{"compound": "As1 B2 P1", "space_group": "P-4m2, #115", "method": "DFT (r2SCAN)", "phonon frequency ω of the mode with the highest Raman intensity [cm⁻¹]": 761, "percentage contribution of the strongest mode to the total integrated Raman intensity": 52, "Raman efficiency dS/dΩ of the most intense line [×10⁻⁹ per cm per sr]": 2300, "spectrally integrated Raman efficiency (all bands) [×10⁻⁹ per cm per sr]": 4300, "average ion-clamped dielectric constant": 9.08}